Within r2SCAN+U+rVV10, BiNi2TiO6 (Pnma) is found to have a net magnetic moment μ of 0.00 μB per atom.